Calculated properties

scandium zirconium sulfide (ScZrS2) in R3m was studied in r2SCAN, where its energy above hull equals 104 meV/atom, its cohesive energy equals 5.79 eV/atom, its states at Fermi level equals 0.69 per eV per atom, its unenhanced Sommerfeld coefficient equals 6.52 mJ/(mol K²) and its density equals 4.67 g/cm³.

cobalt chromium telluride (CoCr4Te8) in P-3m1 was studied in r2SCAN, where its energy above hull equals 38 meV/atom, its cohesive energy equals 3.19 eV/atom, its states at Fermi level equals 0.33 per eV per atom, its unenhanced Sommerfeld coefficient equals 10.0 mJ/(mol K²), its density equals 6.54 g/cm³ and its formation energy with spin-orbit coupling equals -0.352 eV/atom.

Within r2SCAN, intermetallic Y3PtAl5 in P-62m is found to have an energy above hull of 0.0 meV/atom, a cohesive energy of 4.80 eV/atom, a states at Fermi level of 0.27 per eV per atom, an unenhanced Sommerfeld coefficient of 5.67 mJ/(mol K²), a density of 5.35 g/cm³ and a formation energy with spin-orbit coupling of -0.802 eV/atom.

intermetallic Fe3Co2Ni3 in Immm was studied in r2SCAN, where its energy above hull equals 116 meV/atom, its cohesive energy equals 4.73 eV/atom, its states at Fermi level equals 0.61 per eV per atom, its unenhanced Sommerfeld coefficient equals 11.60 mJ/(mol K²) and its density equals 8.65 g/cm³.

Within r2SCAN+rVV10, lanthanum yttrium arsenide (LaYAs2) in R-3m is found to have an energy above hull of 12 meV/atom, a cohesive energy of 5.49 eV/atom, a states at Fermi level of 0.06 per eV per atom, an unenhanced Sommerfeld coefficient of 0.56 mJ/(mol K²) and a density of 5.83 g/cm³.

Ru2ZrAl in Fm-3m was studied in r2SCAN, where its energy above hull equals 3 meV/atom, its cohesive energy equals 6.21 eV/atom, its states at Fermi level equals 0.82 per eV per atom, its unenhanced Sommerfeld coefficient equals 7.76 mJ/(mol K²) and its density equals 8.69 g/cm³.

V5Se4 in C2/m was studied in r2SCAN, where its energy above hull equals 63 meV/atom, its cohesive energy equals 4.60 eV/atom, its states at Fermi level equals 0.02 per eV per atom, its unenhanced Sommerfeld coefficient equals 0.54 mJ/(mol K²) and its density equals 5.73 g/cm³.

ordered Hf0.5Zr0.5Au2 in P4/mmm was studied in r2SCAN, where its energy above hull equals 0.0 meV/atom, its cohesive energy equals 4.91 eV/atom, its states at Fermi level equals 0.39 per eV per atom, its unenhanced Sommerfeld coefficient equals 2.73 mJ/(mol K²), its density equals 15.77 g/cm³ and its formation energy with spin-orbit coupling equals -0.650 eV/atom.

Within r2SCAN, intermetallic Ta6RhIr in Pm-3 is found to have an energy above hull of 1 meV/atom, a cohesive energy of 7.99 eV/atom, a states at Fermi level of 0.33 per eV per atom, an unenhanced Sommerfeld coefficient of 6.32 mJ/(mol K²), a density of 16.89 g/cm³ and a formation energy with spin-orbit coupling of -0.465 eV/atom.

cobalt aluminum boride (Co3Al2B2) in Cmmm was studied in r2SCAN, where its energy above hull equals 46 meV/atom, its cohesive energy equals 5.16 eV/atom, its states at Fermi level equals 0.29 per eV per atom, its unenhanced Sommerfeld coefficient equals 4.83 mJ/(mol K²) and its density equals 6.20 g/cm³.

intermetallic Sc5HfZr2 in Pbam was studied in r2SCAN, where its energy above hull equals 85 meV/atom, its cohesive energy equals 4.66 eV/atom, its states at Fermi level equals 1.34 per eV per atom, its unenhanced Sommerfeld coefficient equals 25.36 mJ/(mol K²), its density equals 5.10 g/cm³ and its formation energy with spin-orbit coupling equals 0.071 eV/atom.

Within r2SCAN, intermetallic Ta8W2Mo in C2/m is found to have an energy above hull of 8 meV/atom, a cohesive energy of 7.83 eV/atom, a states at Fermi level of 0.83 per eV per atom, an unenhanced Sommerfeld coefficient of 21.4 mJ/(mol K²), a density of 16.63 g/cm³ and a formation energy with spin-orbit coupling of -0.082 eV/atom.